First-principles data

Calculations on rock salt GaAs in Fm$\bar{3}$m, No. 225 with PET-MAD-S 1.6 (machine-learned potential) yield a unit-cell volume of 150.9 Å³ and a number of atoms in the cell of 8.
Calculations on ScNaSSe in R3m with optB88-vdW yield a unit cell volume (hexagonal axes) of 287.1 Å³ and a number of atoms in the cell of 12.
With hybrid DFT (HSE06), we obtain for Ac2MgO4 in I4/mmm a unit cell volume of 203.6 Å³, a number of atoms in the cell of 14 and a volume per atom of 14.54 Å³.
With DFT (PBEsol), we obtain for Ba$_2$SrIrO$_6$ in Fm$\bar{3}$m, No. 225 (remark: doubtful) a unit-cell volume of 618.0 Å³ and a number of atoms in the cell of 40.
With SevenNet-l3i5 (machine-learned potential), we obtain for YNbO$_4$ in P2/c, No. 13 a unit cell volume (Z = 2) of 152.1 Å³ and a volume per atom of 12.67 Å³.
With DFT (PBEsol), we obtain for LiMgPtSn in F$\bar{4}$3m, No. 216 a conventional cell volume (Z = 4) of 264.0 Å³.
Calculations on Rb$_2$AuF in R$\bar{3}$m, No. 166 with TPSS yield a cell volume V (hexagonal axes) of 386.1 Å³, a number of formula units Z of 3 and a volume per atom of 32.18 Å³.
Calculations on Ta$_3$TiSi$_8$ in C222, No. 21 with SCAN+rVV10 yield a unit-cell volume of 340.0 Å³ and a number of formula units Z of 2.
With HSE06+D3, we obtain for C$_3$H$_5$ClN$_2$Se in P2$_1$/c, No. 14 a unit cell volume (48 atoms) of 633.7 Å³.
With PET-OMat-S (machine-learned potential), we obtain for Sn2SiGe3 in Cm a volume of the conventional unit cell (12 atoms) of 325.3 Å³.
With DFT (PBE), we obtain for Pb$_2$SnTiO$_6$ in P4/mmm, No. 123 a unit cell volume of 132.3 Å³, a number of atoms in the cell of 10 and a volume per atom of 13.23 Å³.
Calculations on Al$_2$CoRu in P4/mmm, No. 123 with DFT (PBE) yield a unit cell volume of 50.72 Å³ and a number of atoms in the cell of 4.
Calculations on CsAcSnO$_4$ in I4mm, No. 107 with r2SCANh yield a volume of the conventional unit cell of 231.3 Å³ and a number of formula units Z of 2.
With DFT (PBEsol), we obtain for Na$_3$TlF$_6$ in Fm$\bar{3}$m, No. 225 a conventional cell volume (Z = 4) of 642.0 Å³ and a volume per atom of 16.05 Å³.
Calculations on Cs$_2$TeBr$_3$I$_3$ in R3m, No. 160 with SevenNet-l3i5 (machine-learned potential) yield a cell volume V (hexagonal axes) of 1242 Å³ and a number of formula units Z of 3.
Calculations on MgZn$_3$Se$_2$Te$_2$ in C2, No. 5 with DFT (r2SCAN) yield a cell volume V of 425.1 Å³ and a number of formula units Z of 2.